Ba3W2N6 (I4/mmm) by PET-MAD-S 1.6 (machine-learned potential) -> unit cell volume 363.5 Å³, number of atoms in the cell 22, volume per atom 16.52 Å³
Pd5Hg (#65) by HSE -> unit cell volume 188.7 Å³, number of atoms in the cell 12, volume per atom 15.73 Å³
Mg4TeSe3 (Pm-3m) by GGA-PBEsol -> unit cell volume 173.6 Å³, number of formula units Z 1
SbOF3 (Immm) by r²SCAN+rVV10 -> unit cell volume 124.1 Å³, number of formula units Z 2
chalcopyrite MgSiP2 by PET-OMat-S+D3(BJ) (machine-learned potential) -> unit cell volume 326.4 Å³, number of atoms in the cell 16
YCo6Ge6 (#191) by GGA-PBEsol -> unit cell volume (13 atoms) 172.8 Å³
Ge2BiSb3Te8 (#6) by PET-OMAD-S (machine-learned potential) -> unit cell volume (14 atoms) 408.6 Å³, volume per atom 29.18 Å³
CaAgInSi2 (#119) by HISS -> unit cell volume (10 atoms) 208.9 Å³
Pt4Pd4Bi (I4/mmm) by r²SCAN -> unit cell volume (18 atoms) 287.8 Å³
D022 TiAl3 by r²SCAN -> unit cell volume 125.3 Å³, number of formula units Z 2
MgCdSi2Sb4 (I-4) by PBEsol+D3(BJ) -> unit cell volume 462.6 Å³, number of formula units Z 2
NbCoNiRh (#47) by r²SCAN -> unit cell volume (Z = 1) 51.60 Å³, volume per atom 12.90 Å³
SrAl2O4 (#62) by GGA-PBEsol -> unit cell volume (28 atoms) 283.2 Å³, volume per atom 10.11 Å³
TaNi4 (#87) by EAM (force field) -> unit cell volume (Z = 2) 116.8 Å³
Hf6NiGe2 (#189) by GGA-PBEsol -> unit cell volume 166.5 Å³, number of atoms in the cell 9
delafossite LaCuO2 by GGA-PBE -> unit cell volume (hexagonal axes, 12 atoms) 223.5 Å³
CsMgI3 (#194) by r²SCAN+rVV10 -> unit cell volume 401.9 Å³, number of atoms in the cell 10
ZrNiAl (#189) by WC -> unit cell volume 141.0 Å³, number of atoms in the cell 9, volume per atom 15.67 Å³
LaRhSi3 (#107) by GGA-PBEsol -> unit cell volume (10 atoms) 176.0 Å³, volume per atom 17.60 Å³
RbCr2F6 (#119) by r²SCAN+U -> unit cell volume (18 atoms) 265.1 Å³, volume per atom 14.73 Å³
HfNi4Ga (#65) by HSEsol -> unit cell volume (12 atoms) 150.5 Å³, volume per atom 12.54 Å³
Tc2Si (#62) by r²SCAN -> unit cell volume 166.0 Å³, number of formula units Z 4, volume per atom 13.83 Å³
dhcp Au by MACE-MPA-0 (machine-learned potential) -> unit cell volume 72.37 Å³, number of atoms in the cell 4
MgVCl6 (R-3) by r²SCAN -> unit cell volume (hexagonal axes) 523.3 Å³, number of atoms in the cell 24
Ga2Se2Te (#109) by HSE -> unit cell volume (Z = 4) 588.0 Å³
NaMnSe2 (#6) by r²SCAN -> unit cell volume 200.6 Å³, number of formula units Z 2
ThCu2Sb2 (P-3m1) by SevenNet-l3i5 (machine-learned potential) -> unit cell volume (5 atoms) 120.4 Å³
AgAl3 (#65) by EAM (force field) -> unit cell volume 133.2 Å³, number of atoms in the cell 8
Ti7Mo6 (#166) by SevenNet-l3i5 (machine-learned potential) -> unit cell volume (hexagonal axes, 39 atoms) 662.5 Å³, volume per atom 16.99 Å³
VAl (#65) by PET-OMat-S (machine-learned potential) -> unit cell volume 57.10 Å³, number of atoms in the cell 4
Hf4N (Cmmm) by r²SCAN -> unit cell volume 185.3 Å³, number of atoms in the cell 10
U(PO4)Cl (#63) by r²SCAN+U -> unit cell volume (Z = 4) 435.7 Å³, volume per atom 15.56 Å³